HSE run on Zr4GeTe4 (space group C2/m, #12) finished: calculated band gap = 0.00 eV
r2SCAN+rVV10 run on amorphous Si90B10 oxide (remark: a learned potential made the glass) finished: mean Z*_B = 2.17 e, mean Z*_O = -1.57 e, mean Z*_Si = 3.17 e
r²SCAN run on PdCu6Au5 (space group Immm) finished: bulk modulus B = 162 GPa
r2SCAN+rVV10 run on MnCsTe2 (space group C2/m, #12) finished: magnitude of the spin contribution to the manganese magnetic moment in the presence of SOC = 3.93 μB
r²SCAN run on PtMgGd (space group P-62m, #189), (21-30) face finished: surface formation energy = 1.15 J m-2
r2SCAN+U shifted to the HSE06 gap run on FeCaO3 (space group P-1, #2) finished: refractive index at 589 nm in a direction 30° from the b axis = 2.19, refractive index at 589 nm at 24° to the c axis = 2.27, RI at 589 nm (vibration direction 30° from a) = 2.71
GGA-PBEsol run on PtMg2Sr (space group Cmcm, #63) finished: average volume per atom = 24.2 Å³ per atom
r2SCAN+rVV10 with HSE06 band edges run on rosiaite-type PbSb2O6(10-11) with a tetragonal GeO2(100) overlayer finished: hole barrier from the film into the substrate = -1.47 eV, electron barrier from the substrate into the film = -0.94 eV
r²SCAN run on Sn4Fe (space group P4/mmm, #123) finished: elastic stiffness constant C11 = 138 GPa, elastic stiffness constant C12 = 20.3 GPa, elastic stiffness constant C13 = 25.7 GPa, elastic stiffness constant C33 = 121 GPa, elastic stiffness constant C44 = 27.1 GPa, elastic stiffness constant C66 = 31.2 GPa
GGA-PBEsol run on Al2InNAs2 (space group I-4m2, #119), +1% biaxial strain in the (001) plane finished: lowest zone-center optical phonon frequency (negative if imaginary) = 54.72 cm^-1
DFT-LDA run on CuV3Ti2 (space group R-3m, #166) finished: density of states within about 0.2 eV of the Fermi energy = 1.108 states/eV per atom
the study of a defect in HSE06 (with r2SCAN+rVV10's lattice and size correction) run on NbS2Br2 (space group C2/m, #12), H interstitial finished: depth of the defect donor level from the conduction band edge (HSE06 hybrid functional) = 1.58 eV, defect acceptor ionization energy E_A − E_V calculated with HSE06 = 1.03 eV, deepest defect transition level measured from the nearer of the VBM and CBM (HSE06) = 1.03 eV, HSE06 formation energy of H_i⁺ at the VBM (H2 gas reference) = 1.20 eV
r2SCAN+rVV10 run on BiYSe3 (space group R3m, #160) finished: shortest Y–Se bond length = 2.76 Å, shortest Bi–Se bond length = 2.83 Å
r²SCAN run on NaAuS2O8 (space group P21/c, #14) finished: hole effective mass along [10−1] = 4.1 m_0, b-axis hole effective mass = 6.6 m_0, hole effective mass at 20 degrees from the direction perpendicular to the bc plane = 14 m_0
r2SCAN+rVV10 with HSE06 band edges run on In2Te2Se (space group Cc), Co on In's site, site 4a at 0.05 0.26 0.51, in the growth that favours it most finished: defect formation energy ΔH_D,q (q = +2, E_F = E_V) = 1.47 eV, defect formation energy ΔH_D,q (q = +1, E_F = E_V) = 1.46 eV, defect formation energy ΔH_D,q (q = 0, E_F = E_V) = 1.22 eV, defect formation energy ΔH_D,q (q = -1, E_F = E_V) = 1.58 eV, defect formation energy ΔH_D,q (q = -2, E_F = E_V) = 3.37 eV
r²SCAN run on Mo68Ni18P14 glass (remark: a learned potential made the glass; this method failed its lab check) finished: sum of electronic and vibrational thermal conductivities at 300 K = 6.08 W/(m·K), electronic thermal conductivity κ_e at T = 300 K = 5.34 W/(m·K), lattice thermal conductivity κ_L at 300 K = 0.74 W/(m·K)
HSE run on Ag5Hg2In5S12O48 (space group P2/m, #10) finished: enthalpy of formation = -1.30 eV atom⁻¹
r²SCAN run on Au6NiMg5 (space group Immm, #71) finished: DOS at E_F = 0.34 per eV per atom
r2SCAN+U run on Fe(SO4)F (space group C2/c) finished: elastic stiffness constant C46 = 0.5 GPa
r²SCAN run on Ti4SnC2Bi (space group P-6m2, #187) finished: avg. Bader charge (Ti) = 1.49 e, avg. Bader charge (Sn) = -0.88 e, avg. Bader charge (C) = -2.14 e, avg. Bader charge (Bi) = -0.78 e
r²SCAN run on AuIr2Y3 (space group P4/mmm, #123) finished: Y 4d partial density of states at the Fermi level per eV per Y atom = 0.38, Ir 5d partial density of states at the Fermi level per eV per Ir atom = 0.31, Au 5d partial density of states at the Fermi level per eV per Au atom = 0.080
r2SCAN+rVV10 run on C2H12F6N6Zr (space group P-1, #2) finished: principal EFG component V_zz at the Zr site = -4.59 ×10²¹ V/m², quadrupole asymmetry parameter for zirconium = 0.67, Zr quadrupolar coupling magnitude = 19.6 MHz, position of the highest-frequency peak in the zirconium NQR spectrum = 5.47 MHz
HSE12 run on ZnSb2 (space group P43212, #96) finished: calculated max. energy gap near E_F = 1.554 eV, calculated occupied-unoccupied gap = 1.554 eV
r2SCAN+SOC run on Fe2P-type Pd2Ge, p-type carriers (remark: The undoped crystal's own electrons and holes change the coefficient by 10 μV/K or more up to 10²¹ per cm³ at 300 K, up to 10²¹ at 600 K and up to 10²¹ at 900 K, and the second set's often at heavier doping and lower temperature too. Those values hang on the overlap, and on giving electrons and holes the same relaxation time. HSE06 gives these bands no gap) finished: peak relaxation-time-normalized power factor at 300 K = 0.58 ×10¹⁰ W/(m K² s), peak relaxation-time-normalized power factor at 600 K = 2.2 ×10¹⁰ W/(m K² s), peak relaxation-time-normalized power factor at 900 K = 4.5 ×10¹⁰ W/(m K² s)